Ag1 B1 Hg2 S4 [Pmn2₁], Ag monovacancy (V_Ag), Δμ at the growth limit of lowest defect ΔH_f by r²SCAN with HSE06 band edges (remark: further charges may be stable) => defect formation energy at mid-gap 0.44 eV
gamma-orthorhombic B, Cu interstitial (Cuᵢ), Δμ at the growth limit of lowest defect ΔH_f by r²SCAN with HSE06 band edges => defect formation energy at mid-gap 2.97 eV
Cd2ZnSe2S [Cmc21], interstitial H, in the growth that favours it most by r²SCAN+rVV10 with HSE06 band edges => defect formation energy at mid-gap 1.60 eV
Ba1 Ge1 O9 Si3 [P6̄c2], F atom occupying an O lattice site (F_O), 12l site at (0.1, 0.43, 0.11), under the defect's most favorable growth conditions by r²SCAN with HSE06 band edges => defect formation energy at mid-gap 0.99 eV